Simulation summary

r²SCAN+rVV10 predicts that amorphous germanium-arsenic-selenium (34 at.% Ge, 33 at.% As and 33 at.% Se) (remark: a learned potential made the glass) has a density (d) of 4.732 g cm⁻³, a modulus of elasticity of 31.875 GPa, a mean coordination number (MCN) of 3.033, an avg. bond length of 2.453 Å and a ΔE_f of -0.040 eV atom⁻¹.
PET-OMat-S (machine-learned potential) gives PrNiSi [#129] a bulk modulus K of 66 GPa.
r2SCAN gives Zr₂BBi [#194] a Zr 4d orbital occupancy per atom of 3.0, a zirconium 4d band centre (filled states only, Fermi level at zero) of -2.15 eV, a B 2p orbital occupancy per atom of 2.6, a boron 2p band centre (filled states only, Fermi level at zero) of -1.92 eV, a Bi 6s orbital occupancy per atom of 1.7 and a bismuth 6s band centre (filled states only, Fermi level at zero) of -11.41 eV.
r²SCAN+U predicts that Sr₁₂Co₁₀O₂₇ [#1] has a ΔE_hull of 12 meV/atom and a theoretical density of 5.28 g cm⁻³.